First-principles data

formula & symmetry & system & method & remark & result \\
\hline
monoclinic Na₃BiO₄ & P2/c, no. 13 & (0 2 1) face & DFT (r2SCAN) & - & surface energy 0.76 J/m² \\
tetragonal Zr₄InGa & P4/mcc, no. 124 & - & DFT (r2SCAN) & - & quadrupole coupling size (In) 198 MHz; highest NQR line (In) 33.0 MHz; field gradient Vzz (Ga) 7.80 ×10²¹ V/m²; field gradient's asymmetry (Ga) 0.00; quadrupole coupling size (Ga) 32.2 MHz; highest NQR line (Ga) 16.1 MHz \\
hexagonal NdCu₄Be & P6̄m2, no. 187 & - & isotropic Eliashberg theory in PBEsol & - & superconducting temperature by isotropic Eliashberg theory 1.6 K \\
tetragonal ScFePt₂ & P4/mmm, no. 123 & - & DFT (r2SCAN) & - & states at the Fermi level per eV per atom of its element (Sc 3d) 0.25; states at the Fermi level per eV per atom of its element (Fe 3d) 0.48; states at the Fermi level per eV per atom of its element (Pt 5d) 0.18 \\
orthorhombic Mg₂FeO₄ & Cmmm, no. 65 & - & r²SCAN+U & - & hole mass (along c) 1.1 m_e; hole mass (along a) 7.1 m_e; hole mass (along b) 33 m_e \\
orthorhombic KCaBr₃ & Cmcm, no. 63 & (001) in-plane biaxial strain of -2.25%, no out-of-plane cell relaxation & PET-OMat-S (machine-learned potential) & - & lowest optical phonon at the zone centre (negative if imaginary) 39.15 cm⁻¹ \\
CsNa2SbCl6 & R3 & - & r²SCAN+rVV10 & - & distance to the next valence band 0.89 eV \\
trigonal CaVSbO₆ & P3̄1c, no. 163 & - & DFT (r2SCAN) & - & energy above hull 87 meV/atom; cohesive energy 5.28 eV/atom; density 4.52 g/cm³; formation energy with spin-orbit coupling -2.352 eV/atom \\
AlF3 & Im-3 & - & DFT (r2SCAN) & - & mean Bader charge (Al) 2.66 e; mean Bader charge (F) -0.89 e \\
orthorhombic CoFeVO₅ & Cmc2₁, no. 36 & - & r²SCAN+U & - & largest atomic moment 3.93 μB; magnetisation 0.00 T; lead of parallel spins over the best other order -65 meV per magnetic atom \\
monoclinic Na₂Ca₃(O₂)₄ & C2/c, no. 15 & - & derived from HSE06, and from the study of self-trapping (r²SCAN, with the carrier's self-interaction removed), with any spin-orbit correction & - & calculated band gap, with any spin-orbit shift, less the depth of the self-trapped hole's level 1.85 eV \\
CaFe2O4-type NaMn₂O₄ & - & - & r²SCAN+U & - & volume 10.1 Å³ per atom \\
natisite-type Li₂TiSiO₅ & - & - & DFT (r2SCAN) & has imaginary modes & electronic permittivity 3.34; refractive index 1.83; birefringence 0.055; reflectance below the gap 0.086; electronic polarisability 9.49 Å³ per formula unit; highest polar longitudinal frequency 1054 cm-1 \\
CaBe2As2 & P-3m1 & holes & HSE06 + SOC & - & Seebeck coefficient at 900 K (doping 1e+18 per cm³) 525 μV/K; Seebeck coefficient at 900 K (doping 1e+19 per cm³) 340 μV/K; Seebeck coefficient at 900 K (doping 1e+20 per cm³) 175 μV/K \\
tetragonal Nb₂RuPd & P4/mmm, no. 123 & - & DFT (r2SCAN) & - & plasma frequency 6.99 eV; rms Fermi velocity 6.08 ×10⁵ m/s; resistivity times mean free path 6.33 ×10⁻¹⁶ Ω m²; lowest plasma frequency 6.82 eV; highest plasma frequency 7.32 eV; resistivity times mean free path along best axis 5.90 ×10⁻¹⁶ Ω m² \\
hexagonal Zr₃Co₂CuAl₃ & P6̄2m, no. 189 & - & r²SCAN + SOC & - & orbital moments (spins along c, Co) 0.041 μB; orbital moments (spins along a, Co) 0.049 μB \\
tetragonal FeCo₂Ga₄ & I4/mmm, no. 139 & - & DFT (r2SCAN) & - & calculated band gap 0.00 eV \\
orthorhombic Y₃Ag₄Zn₄ & Immm, no. 71 & - & DFT (r2SCAN) & - & states at the Fermi level 0.61 per eV per atom \\
wurtz-stannite Cu₂FeSiS₄ & - & at a temperature of 300 K & DFT (r2SCAN) & - & frequency below which heat is carried in 100 nm grains (50%) 52 cm-1; frequency below which heat is carried in 100 nm grains (90%) 96 cm-1 \\
YNiZn11 & C2/m & - & DFT (r2SCAN) & - & field gradient Vzz (Y) -2.56 ×10²¹ V/m²; field gradient's asymmetry (Y) 0.43; field gradient Vzz (Ni) 1.35 ×10²¹ V/m²; field gradient's asymmetry (Ni) 0.50; quadrupole coupling size (Ni) 5.27 MHz; highest NQR line (Ni) 2.75 MHz \\
Ba7Cr(BO3)6 & P-1 & - & r²SCAN+U & - & magnetisation 0.050 T \\
orthorhombic CsGdCdTe₃ & Cmcm, no. 63 & - & Boltzmann equation in r²SCAN+rVV10 & without scattering by spins & ratio of the best direction's lattice thermal conductivity to the worst's at 300 K by the Boltzmann equation in r2SCAN 3.30; lattice thermal conductivity in its worst direction at 300 K by the Boltzmann equation in r2SCAN 0.45 W/(m K); mean lattice thermal conductivity in r2SCAN with dispersion forces at 300 K 0.992 W/(m K) \\
orthorhombic CaPdAu & Imma, no. 74 & - & DFT-PBEsol & - & lowest optical phonon at the zone centre (negative if imaginary) 58.55 cm⁻¹ \\
monoclinic BiTeSe₄ & P2/m, no. 10 & sheet, 2L & optB86b-vdW & - & density of states within about 0.2 eV of the Fermi level 0.492 states/eV per atom \\